First-principles data

| Formula | Space group | Method | Result |
|---|---|---|---|
| tetragonal GaInZnTe$_{4}$ | I$\bar{4}$ | r2SCAN | volume of the unit cell (Z = 2) 454.2 Å³ |
| tetragonal VHf$_{2}$Ge$_{2}$ | P4/mbm | PET-OMat-S (machine-learned potential) | unit cell volume 174.4 Å³; number of formula units Z 2 |